DFT results

formula, space group, case, method, remark, result, measured
Ba4Bi3F17, #1, -, DFT-r2SCAN, -, elastic constant C45 0.0 GPa; elastic constant C46 3.0 GPa; elastic constant C56 2.4 GPa, -
Ag2CuBr4, #121, -, r2SCAN+rVV10 shifted to the HSE06 gap, -, n∞ 2.22; ε∞ 4.91; n(589 nm) 1.82; optical anisotropy Δn in the long-wavelength limit 0.255; birefringence at 589 nm 0.060; direct absorption edge (α = 1 μm⁻¹) 1.59 eV, -
aluminum nitride (000-1)/erbium arsenide interface, -, -, r2SCAN with HSE06 band edges, this method failed its lab check; 4f levels left out, electron barrier height 2.40 eV; hole barrier height 3.20 eV, -
CaHf(PO4)2, C2/m, -, DFT-r2SCAN, -, calcium electric field gradient (Vzz) -4.10 ×10²¹ V/m²; Ca quadrupolar asymmetry parameter ηQ 0.76; modulus of the calcium nuclear quadrupole coupling e²Qq/h 4.04 MHz; highest-frequency Ca NQR line 0.813 MHz; hafnium electric field gradient (Vzz) -20.9 ×10²¹ V/m²; Hf quadrupolar asymmetry parameter ηQ 0.41, -
La6CoIrSn2, #12, recoil-free γ-ray resonance absorption by iridium-193, DFT-r2SCAN, -, Ir isomer shift relative to Ir metal 3.84 mm/s, -
Sr4HfO6, #167, at 600 K, DFT-r2SCAN, -, 50% thermal conductivity accumulation frequency 52 cm^-1; 90% thermal conductivity accumulation frequency 234 cm^-1, -
InGa6Sn2, #12, -, DFT-r2SCAN, -, reflectance at 450 nm 80 %; reflectance at 550 nm 79 %; reflectance at 633 nm 78 %; reflectance at 650 nm 78 %, -
arsenious oxide, #159, -, r2SCAN+D3(BJ), -, average ε∞ 4.016; static refractive index n(0) averaged over directions 2.004; linear birefringence (e-ray index minus o-ray index) 0.276, "As2O3 (claudetite): refractive index 1.92 (at 589 nm, anisotropic crystal); As2O3 (claudetite, P21/c): size of the birefringence 0.14 (greatest minus least index)"
calcium metaphosphate, #9, "fluorine incorporated on the oxygen sublattice (FO), site 4a at 0.16 0.22 0.65", DD-RSH-CAM, -, transition level (+1/-1) above Ev 6.58 eV; transition level (+1/-1) below Ec 3.92 eV, -
TaTiW2Si4C8, #8, -, DFT-r2SCAN, -, average Ti-site bond length (4 nearest neighbors) 2.024 angstrom, -
Sc3ZrAu2, #123, -, SOGGA11, -, density of states N(E) averaged over approximately EF ± 0.2 eV 0.857 states/eV per atom, -
Nb2W, #12, -, DFT-HSE06, -, mean atomic volume 17.1 Å^3/atom, -